Computed values

[PBEsol+DMFT] C2CuN2Se2 (P2_1/c), cell parameters taken from C2HgN2Se2: Sommerfeld coefficient γ = 11.445 mJ/(mol K²)
[r2SCAN, harmonic, at constant volume] Ni3BeZn2 (P4/mmm): molar heat capacity at constant volume at 298 K (harmonic, r²SCAN) = 132.0 J/(mol K)
[r2SCAN, harmonic] CaRh2Si (P6_3/mmc): upper edge divided by lower edge of the lowest-frequency gap in the r2SCAN phonon spectrum (set to 1 without a gap) = 1.15, zero-point vibrational energy (ZPVE) from the r2SCAN meta-GGA = 35.0 meV per atom, phonon entropy at 298 K calculated with r2SCAN = 126.0 J/(mol K)
[PBEsol+DMFT] HfRhNiZn (I-4m2): Sommerfeld coefficient γ = 3.476 mJ/(mol K²)